Calculated properties

When Cu2MgSrH6 (C2/c, No. 15) is calculated with DFT (r2SCAN), the valence-band hole effective mass at an angle of 4° to c is 0.62 m₀, the effective mass of holes at 4° to the bc-plane normal is 0.81 m₀ and the hole eff. mass (b direction) is 1.0 m₀.